Simulation summary

r²SCAN predicts that W3Ni4Pd5 [No. 47] has a unit cell volume of 162.5 Å³ and a number of atoms in the cell of 12.